{"formula": "Rb2Ag2F5", "sg": "P4/mmm, tetragonal", "xc": "HSE06", "computed bandgap E_g for a single spin orientation [eV]": 3.19}
{"formula": "CsBa2Mn2H11", "sg": "I4/mmm, tetragonal", "xc": "HSE06", "computed bandgap E_g for a single spin orientation [eV]": 4.73}
{"formula": "Sr4MnAs4", "sg": "P42/nmc", "xc": "HSE06", "computed bandgap E_g for a single spin orientation [eV]": 2.07}
{"formula": "MnFeO4", "sg": "P2/c, monoclinic", "xc": "HSE06", "computed bandgap E_g for a single spin orientation [eV]": 2.56}
{"formula": "Ag4CdCl8", "sg": "R-3, rhombohedral", "xc": "HSE06", "computed bandgap E_g for a single spin orientation [eV]": 3.18}
{"formula": "Fr2Cu3CoF12", "sg": "C2/m, monoclinic", "xc": "HSE06", "computed bandgap E_g for a single spin orientation [eV]": 2.76}
{"formula": "YAm4N5", "sg": "I4/m", "xc": "HSE06", "computed bandgap E_g for a single spin orientation [eV]": 1.87}
{"formula": "NiAsS", "sg": "Pca21", "xc": "HSE06", "computed bandgap E_g for a single spin orientation [eV]": 2.16}
{"formula": "Co3Te8", "sg": "R-3, rhombohedral", "xc": "HSE06", "computed bandgap E_g for a single spin orientation [eV]": 0.47}
{"formula": "Sr5Pu3O12", "sg": "P-62m, hexagonal", "xc": "HSE06", "computed bandgap E_g for a single spin orientation [eV]": 4.70}
{"formula": "AgCu2MnS4", "sg": "I-42m, tetragonal", "xc": "HSE06", "computed bandgap E_g for a single spin orientation [eV]": 3.30}